DFT results

Calculations on Ga3Au2Zr2 (Cmcm) with r2SCAN yield a states at the Fermi level per eV per atom of its element (Zr 4d) of 0.75, a states at the Fermi level per eV per atom of its element (Au 5d) of 0.10, a states at the Fermi level per eV per atom of its element (Ga 4s) of 0.031 and a states at the Fermi level per eV per atom of its element (Ga 4p) of 0.22. With r2SCAN, we obtain for Ga4Y3Ge2 (C2/m) a states at the Fermi level per eV per atom of its element (Y 4d) of 0.49, a states at the Fermi level per eV per atom of its element (Ga 4s) of 0.013, a states at the Fermi level per eV per atom of its element (Ga 4p) of 0.14, a states at the Fermi level per eV per atom of its element (Ge 4s) of 0.009 and a states at the Fermi level per eV per atom of its element (Ge 4p) of 0.10. Calculations on Pt3Si (P4/mbm) with r2SCAN yield a states at the Fermi level per eV per atom of its element (Pt 5d) of 0.19 and a states at the Fermi level per eV per atom of its element (Si 3p) of 0.045. Calculations on Al4CuRh3 (Pmmm) with r2SCAN yield a states at the Fermi level per eV per atom of its element (Rh 4d) of 0.54, a states at the Fermi level per eV per atom of its element (Cu 3d) of 0.14 and a states at the Fermi level per eV per atom of its element (Al 3p) of 0.22. Calculations on BiIn2Ca8 (C2/m) with r2SCAN yield a states at the Fermi level per eV per atom of its element (Ca 3d) of 0.48, a states at the Fermi level per eV per atom of its element (In 5s) of 0.026, a states at the Fermi level per eV per atom of its element (In 5p) of 0.24, a states at the Fermi level per eV per atom of its element (Bi 6s) of 0.025 and a states at the Fermi level per eV per atom of its element (Bi 6p) of 0.13. Calculations on TaSn2S2 (P6_3/mmc) with r2SCAN+rVV10 yield a states at the Fermi level per eV per atom of its element (Sn 5s) of 0.047, a states at the Fermi level per eV per atom of its element (Sn 5p) of 0.27, a states at the Fermi level per eV per atom of its element (Ta 5d) of 0.85 and a states at the Fermi level per eV per atom of its element (S 3p) of 0.11. With r2SCAN, we obtain for Ga2AuNb3 (Cmmm) a states at the Fermi level per eV per atom of its element (Nb 4d) of 0.63, a states at the Fermi level per eV per atom of its element (Au 5d) of 0.10, a states at the Fermi level per eV per atom of its element (Ga 4s) of 0.012 and a states at the Fermi level per eV per atom of its element (Ga 4p) of 0.099. Calculations on Pd4MgP2 (Cmmm) with r2SCAN yield a states at the Fermi level per eV per atom of its element (Pd 4d) of 0.25 and a states at the Fermi level per eV per atom of its element (P 3p) of 0.37. With r2SCAN, we obtain for Sn4CuPd (I4/mcm) a states at the Fermi level per eV per atom of its element (Pd 4d) of 0.23, a states at the Fermi level per eV per atom of its element (Cu 3d) of 0.085, a states at the Fermi level per eV per atom of its element (Sn 5s) of 0.11 and a states at the Fermi level per eV per atom of its element (Sn 5p) of 0.29. With r2SCAN, we obtain for Ga4AuSr2Ge3 (P-4m2) a states at the Fermi level per eV per atom of its element (Sr 4d) of 0.26, a states at the Fermi level per eV per atom of its element (Au 5d) of 0.083, a states at the Fermi level per eV per atom of its element (Ga 4s) of 0.094, a states at the Fermi level per eV per atom of its element (Ga 4p) of 0.27, a states at the Fermi level per eV per atom of its element (Ge 4s) of 0.068 and a states at the Fermi level per eV per atom of its element (Ge 4p) of 0.19. With r2SCAN, we obtain for Ir2BaP2 (C2/c) a states at the Fermi level per eV per atom of its element (Ba 5d) of 0.22, a states at the Fermi level per eV per atom of its element (Ir 5d) of 0.29 and a states at the Fermi level per eV per atom of its element (P 3p) of 0.15. With r2SCAN, we obtain for Ag5Bi (Cmmm) a states at the Fermi level per eV per atom of its element (Ag 4d) of 0.041, a states at the Fermi level per eV per atom of its element (Bi 6s) of 0.023 and a states at the Fermi level per eV per atom of its element (Bi 6p) of 0.62. With r2SCAN, we obtain for Ni3Al2 (P4/mmm) a states at the Fermi level per eV per atom of its element (Ni 3d) of 0.66 and a states at the Fermi level per eV per atom of its element (Al 3p) of 0.23. With r2SCAN, we obtain for RuMgCa2O6 (C2/m) a states at the Fermi level per eV per atom of its element (Ca 3d) of 0.060, a states at the Fermi level per eV per atom of its element (Ru 4d) of 1.55 and a states at the Fermi level per eV per atom of its element (O 2p) of 0.40. With r2SCAN, we obtain for Y4SiSe3 (Cmmm) a states at the Fermi level per eV per atom of its element (Y 4d) of 0.57, a states at the Fermi level per eV per atom of its element (Si 3p) of 0.10 and a states at the Fermi level per eV per atom of its element (Se 4p) of 0.070. With r2SCAN, we obtain for ordered Sr0.5Ca0.5Mg0.5Zn0.5 (F-43m) a states at the Fermi level per eV per atom of its element (Sr 4d) of 1.13, a states at the Fermi level per eV per atom of its element (Ca 3d) of 0.64 and a states at the Fermi level per eV per atom of its element (Zn 3d) of 0.004. With r2SCAN, we obtain for ScLaS2 (R-3m) a states at the Fermi level per eV per atom of its element (La 5d) of 0.70, a states at the Fermi level per eV per atom of its element (La 4f) of 0.19, a states at the Fermi level per eV per atom of its element (Sc 3d) of 0.71 and a states at the Fermi level per eV per atom of its element (S 3p) of 0.062. Calculations on CoCaLi3N3 (R-3) with r2SCAN yield a states at the Fermi level per eV per atom of its element (Ca 3d) of 0.083, a states at the Fermi level per eV per atom of its element (Co 3d) of 0.65 and a states at the Fermi level per eV per atom of its element (N 2p) of 0.59. With r2SCAN, we obtain for AuIr2La2 (Immm) a states at the Fermi level per eV per atom of its element (La 5d) of 0.67, a states at the Fermi level per eV per atom of its element (La 4f) of 0.062, a states at the Fermi level per eV per atom of its element (Ir 5d) of 0.39 and a states at the Fermi level per eV per atom of its element (Au 5d) of 0.11. With r2SCAN, we obtain for CaRhIn (Pnma) a states at the Fermi level per eV per atom of its element (Ca 3d) of 0.26, a states at the Fermi level per eV per atom of its element (Rh 4d) of 0.49, a states at the Fermi level per eV per atom of its element (In 5s) of 0.065 and a states at the Fermi level per eV per atom of its element (In 5p) of 0.54. With r2SCAN, we obtain for Ru2ZrSc3 (P4/mmm) a states at the Fermi level per eV per atom of its element (Sc 3d) of 0.53, a states at the Fermi level per eV per atom of its element (Zr 4d) of 1.77 and a states at the Fermi level per eV per atom of its element (Ru 4d) of 0.28. With r2SCAN, we obtain for ZnCuNb2 (P4/mmm) a states at the Fermi level per eV per atom of its element (Nb 4d) of 1.25, a states at the Fermi level per eV per atom of its element (Cu 3d) of 0.27 and a states at the Fermi level per eV per atom of its element (Zn 3d) of 0.026. With r2SCAN+rVV10, we obtain for La6Si2BiTe3 (C2/m) a states at the Fermi level per eV per atom of its element (La 5d) of 0.37, a states at the Fermi level per eV per atom of its element (La 4f) of 0.041, a states at the Fermi level per eV per atom of its element (Si 3p) of 0.086, a states at the Fermi level per eV per atom of its element (Bi 6s) of 0.001, a states at the Fermi level per eV per atom of its element (Bi 6p) of 0.067 and a states at the Fermi level per eV per atom of its element (Te 5s) of 0.001. Calculations on In14AgMg (P4/mmm) with r2SCAN yield a states at the Fermi level per eV per atom of its element (Ag 4d) of 0.043, a states at the Fermi level per eV per atom of its element (In 5s) of 0.12 and a states at the Fermi level per eV per atom of its element (In 5p) of 0.25.